Calculated properties

Q: What does r2SCAN+rVV10 give for CaAuSb [R3m, No. 160]?
A: The distance to the convex hull is 57 meV atom⁻¹, the E_coh is 3.79 eV per atom, the density of states at the Fermi energy is 0.17 per eV per atom, the Sommerfeld constant without mass enhancement is 1.20 mJ/(mol K²), the mass per unit volume is 7.75 g/cm3 and the energy of formation including the spin-orbit interaction is -0.860 eV per atom.

Task: estimate the r2SCAN+U result for Cs5NpO5 [C2/m, No. 12].
Answer: distance to the convex hull 10 meV atom⁻¹, density of states at the Fermi energy 0.05 per eV per atom, Sommerfeld constant without mass enhancement 1.4 mJ/(mol K²), mass per unit volume 4.74 g/cm3 and electronic density of states N(EF) with SO coupling 0.05 per eV per atom